At the AM05 level, Ag4RhNi (I422) (remark: another spin order may be lower) shows a total magnetic moment of 0.85 μB per formula unit.
According to r²SCAN+rVV10, TaLiO2 (P6_3/mmc) has a total spin moment of 0.00 μB per formula unit.
According to DFT-r2SCAN, NiPb2F6 (Cmce) (remark: another spin order may be lower) has a net moment of 2.00 μB/formula unit.
At the r²SCANh level, Mg7ZnGa16Si8As32 (I-42m) shows a magnetic moment of 0.00 μB/formula unit.